| crystal | space group | functional | result |
|---|---|---|---|
| rock-salt lithium bromide | - | r2SCAN+SOC | unit cell volume 164.4 Å³; number of formula units Z 4 |
| NaPd<sub>3</sub>HgPb<sub>4</sub> | No. 191 | r2SCAN | cell volume V (9 atoms) 224.9 Å³ |
| In<sub>2</sub>SeS | No. 164 | r2SCAN+D3(BJ) | cell volume V 224.1 Å³; number of atoms in the cell 8 |
| Ca2SSe | P4/mmm | SCAN | conventional cell volume 98.33 Å³; number of formula units Z 1 |